formula  symmetry  theory  result
TaMo₇  P4/mmm, #123  r2SCAN meta-GGA  energy above the hull (EAH) 4 meV atom⁻¹; cohesion energy 5.99 eV per atom; electronic density of states at the Fermi level N(EF) 0.43 per eV per atom; Sommerfeld constant without mass enhancement 8.16 mJ/(mol K²); mass per unit volume 11.14 g/cm^3; DFT+SOC formation energy -0.070 eV per atom
MgTa2Pd9  P4/mmm  r2SCAN meta-GGA  energy above the hull (EAH) 15 meV atom⁻¹; cohesion energy 5.06 eV per atom; electronic density of states at the Fermi level N(EF) 0.20 per eV per atom; Sommerfeld constant without mass enhancement 5.6 mJ/(mol K²); mass per unit volume 12.23 g/cm^3; DFT+SOC formation energy -0.517 eV per atom
Sc5Zn2Bi  I4/mcm  r2SCAN meta-GGA  energy above the hull (EAH) 13 meV atom⁻¹; cohesion energy 3.62 eV per atom; electronic density of states at the Fermi level N(EF) 0.71 per eV per atom; Sommerfeld constant without mass enhancement 13.44 mJ/(mol K²); mass per unit volume 5.40 g/cm^3; DFT+SOC formation energy -0.435 eV per atom
BaZnAs₂  Cmcm, #63  r²SCAN+rVV10  energy above the hull (EAH) 89 meV atom⁻¹; cohesion energy 3.32 eV per atom; electronic density of states at the Fermi level N(EF) 0.24 per eV per atom; Sommerfeld constant without mass enhancement 2.24 mJ/(mol K²); mass per unit volume 6.08 g/cm^3
ordered WTe₀.₅Se₁.₅  Pm, #6  r²SCAN+rVV10  energy above the hull (EAH) 61 meV atom⁻¹; cohesion energy 4.99 eV per atom; electronic density of states at the Fermi level N(EF) 0.08 per eV per atom; Sommerfeld constant without mass enhancement 0.57 mJ/(mol K²); mass per unit volume 8.87 g/cm^3; DFT+SOC formation energy -0.411 eV per atom
CaCo2As2  I4/mmm  r2SCAN meta-GGA  energy above the hull (EAH) 1 meV atom⁻¹; cohesion energy 4.05 eV per atom; electronic density of states at the Fermi level N(EF) 0.43 per eV per atom; Sommerfeld constant without mass enhancement 5.10 mJ/(mol K²); mass per unit volume 6.31 g/cm^3
NiRuRh2  I4/mmm  r2SCAN meta-GGA  energy above the hull (EAH) 64 meV atom⁻¹; cohesion energy 5.40 eV per atom; electronic density of states at the Fermi level N(EF) 1.18 per eV per atom; Sommerfeld constant without mass enhancement 11.16 mJ/(mol K²); mass per unit volume 11.76 g/cm^3
FePt₅  P4/mmm, #123  r2SCAN meta-GGA  energy above the hull (EAH) 78 meV atom⁻¹; cohesion energy 5.66 eV per atom; electronic density of states at the Fermi level N(EF) 1.10 per eV per atom; Sommerfeld constant without mass enhancement 15.48 mJ/(mol K²); mass per unit volume 19.2 g/cm^3; DFT+SOC formation energy -0.137 eV per atom
Co₆NiPd  C2/m, #12  r2SCAN meta-GGA  energy above the hull (EAH) 48 meV atom⁻¹; cohesion energy 4.61 eV per atom; electronic density of states at the Fermi level N(EF) 0.62 per eV per atom; Sommerfeld constant without mass enhancement 11.60 mJ/(mol K²); mass per unit volume 9.48 g/cm^3
ScGaAl  Immm, #71  r2SCAN meta-GGA  energy above the hull (EAH) 26 meV atom⁻¹; cohesion energy 4.05 eV per atom; electronic density of states at the Fermi level N(EF) 0.36 per eV per atom; Sommerfeld constant without mass enhancement 2.52 mJ/(mol K²); mass per unit volume 4.42 g/cm^3
Sr₂MgIrGa₂  Ibam, #72  r2SCAN meta-GGA  energy above the hull (EAH) 71 meV atom⁻¹; cohesion energy 3.45 eV per atom; electronic density of states at the Fermi level N(EF) 0.55 per eV per atom; Sommerfeld constant without mass enhancement 7.80 mJ/(mol K²); mass per unit volume 5.85 g/cm^3; DFT+SOC formation energy -0.428 eV per atom
La2Rh3PdSn2  P3m1  r2SCAN meta-GGA  energy above the hull (EAH) 38 meV atom⁻¹; cohesion energy 5.14 eV per atom; electronic density of states at the Fermi level N(EF) 0.52 per eV per atom; Sommerfeld constant without mass enhancement 9.68 mJ/(mol K²); mass per unit volume 9.01 g/cm^3; DFT+SOC formation energy -0.792 eV per atom